PBEsol run on YBiOS₂ [No. 46] finished: atomic volume = 20.0 A^3/atom
r²SCAN run on Sc6MnBi2 [P-62m] finished: atomic volume = 23.8 A^3/atom
r²SCAN run on Mo₂ZnO₄ [No. 227], +1.5% uniaxial strain along [110] finished: atomic volume = 11.1 A^3/atom
PET-OMat-S (machine-learned potential) run on InNiF₆ [No. 148], -1.5% uniaxial strain along [0001] finished: atomic volume = 13.7 A^3/atom
r²SCAN run on Fr₂Pb₃O₆ [No. 12] finished: atomic volume = 20.9 A^3/atom
r²SCAN+D3(BJ) run on Ti2W2SSe7 [P3m1] finished: atomic volume = 20.9 A^3/atom
r²SCAN run on Y₃PtZn₃Ge₂ [No. 189] finished: atomic volume = 19.6 A^3/atom
r²SCAN run on SrNiCuGe₂ [No. 119] finished: atomic volume = 18.0 A^3/atom